{"formula": "Ag3Cd6SrZn", "sg": "Amm2, #38", "xc": "PET-OMAD-S (machine-learned potential)", "conventional cell volume [Å³]": 469.2, "number of formula units Z": 2}
{"formula": "Mg3Zr2", "sg": "R-3m", "xc": "DFT-r2SCAN", "unit cell volume (hexagonal axes) [Å³]": 336.6, "number of formula units Z": 3, "volume per atom [Å³]": 22.44}
{"formula": "La4ScTe5", "sg": "R-3m, #166", "xc": "r2SCAN+rVV10", "unit cell volume (hexagonal axes, 30 atoms) [Å³]": 956.4}
{"formula": "Bi2ClISe2", "sg": "P21/m, #11", "xc": "r2SCAN+D3", "unit-cell volume [Å³]": 376.8, "number of formula units Z": 2, "volume per atom [Å³]": 31.40}
{"formula": "AgAlGa2La", "sg": "I-4m2, #119", "xc": "DFT-r2SCAN", "unit cell volume (Z = 2) [Å³]": 204.7}
{"formula": "Pd2PtSr", "sg": "R-3m, #166", "xc": "DFT-r2SCAN", "unit cell volume (hexagonal axes) [Å³]": 696.2, "number of formula units Z": 9, "volume per atom [Å³]": 19.34}
{"formula": "K2Cu3Ni6O18", "sg": "Cmcm", "xc": "DFT-r2SCAN", "cell volume [Å³]": 1602, "number of formula units Z": 4}
{"formula": "CuPt5", "sg": "P4/mmm, #123", "xc": "HSEsol", "unit cell volume (6 atoms) [Å³]": 85.52}
{"formula": "CrO3Rb2", "sg": "C2/c, #15", "xc": "DFT-HSE06", "cell volume V [Å³]": 411.1, "number of atoms in the cell": 24}
{"formula": "Ca4ClS2Sb", "sg": "I4/mmm, #139", "xc": "DFT-r2SCAN", "unit cell volume (16 atoms) [Å³]": 418.9}
{"formula": "AlLiO2", "sg": "P63mc, #186", "xc": "DFT-PBE", "volume of the conventional unit cell (Z = 4) [Å³]": 133.1}
{"formula": "Na2S3SeSiSr", "sg": "Cm, #8", "xc": "DFT-r2SCAN", "volume of the conventional unit cell [Å³]": 370.0, "number of formula units Z": 2}
{"formula": "Ge2Pb3Sn5", "sg": "R3m, #160", "xc": "DFT-PBEsol", "cell volume (hexagonal axes) [Å³]": 1029, "number of formula units Z": 3}
{"formula": "Ga4Sb3As", "sg": "P-43m", "xc": "DFT-r2SCAN", "conventional cell volume [Å³]": 218.3, "number of atoms in the cell": 8, "volume per atom [Å³]": 27.29}
{"formula": "HgS2Te2Zn3", "sg": "P3m1, #156", "xc": "Stillinger-Weber (force field)", "conventional cell volume [Å³]": 201.1, "number of formula units Z": 1}
{"formula": "Cd3S2Se4Zn3", "sg": "P3m1, #156", "xc": "DFT-HSE06", "unit cell volume (Z = 1) [Å³]": 298.5, "volume per atom [Å³]": 24.88}
{"formula": "CoZr2", "sg": "I4/mcm, #140", "xc": "DFT-r2SCAN", "volume of the unit cell [Å³]": 220.6, "number of formula units Z": 4}
{"formula": "La2O", "sg": "P63mc", "xc": "DFT-r2SCAN", "volume of the conventional unit cell [Å³]": 156.1, "number of formula units Z": 2}
{"formula": "AgW3", "sg": "Pm-3m, #221", "xc": "DFT-r2SCAN", "cell volume (Z = 1) [Å³]": 63.50}
{"formula": "Mn(OH)3·H2O", "sg": "Pc, #7", "xc": "r2SCAN+rVV10", "unit cell volume [Å³]": 139.8, "number of atoms in the cell": 20, "volume per atom [Å³]": 6.990}
{"formula": "FeNbO4", "sg": "Cmmm", "xc": "mBEEF", "remark": "not the ground state", "volume of the unit cell [Å³]": 133.8, "number of atoms in the cell": 12}
{"formula": "AlGa2P2Sb", "sg": "I-4m2, #119", "xc": "PET-OMat-S (machine-learned potential)", "unit-cell volume [Å³]": 283.7, "number of atoms in the cell": 12}
{"formula": "LiGaGe", "sg": "P63mc", "xc": "DFT-PBE", "conventional cell volume [Å³]": 106.3, "number of atoms in the cell": 6, "volume per atom [Å³]": 17.71}
{"formula": "SrIrO3", "sg": "Cmcm", "xc": "DFT-HSE06", "conventional cell volume (20 atoms) [Å³]": 244.1}
{"formula": "antifluorite Li2Se", "sg": "Fm-3m", "xc": "DFT-r2SCAN", "volume of the conventional unit cell [Å³]": 214.6, "number of atoms in the cell": 12, "volume per atom [Å³]": 17.88}
{"formula": "AgCuGa3Ni3", "sg": "Pmm2, #25", "xc": "DFT-PBEsol", "cell volume (8 atoms) [Å³]": 103.3}
{"formula": "LaSi2Zn", "sg": "P21/m, #11", "xc": "DFT-PBEsol", "conventional cell volume (Z = 2) [Å³]": 154.7}
{"formula": "Ba2ScO4", "sg": "I4/mmm", "xc": "DFT-PBEsol", "unit cell volume (Z = 2) [Å³]": 224.9, "volume per atom [Å³]": 16.07}
{"formula": "InSnTe2", "sg": "P4/mmm", "xc": "DFT-PBEsol", "cell volume V (Z = 1) [Å³]": 119.8}
{"formula": "Ru2Sb2Sr", "sg": "I4/mmm, #139", "xc": "DFT-r2SCAN", "volume of the conventional unit cell (Z = 2) [Å³]": 226.9}
{"formula": "hexagonal HfPRu", "xc": "DFT-r2SCAN", "unit-cell volume (Z = 3) [Å³]": 133.7}
{"formula": "GaN2Zr", "sg": "P4/mmm, #123", "xc": "DFT-r2SCAN", "cell volume [Å³]": 45.64, "number of formula units Z": 1}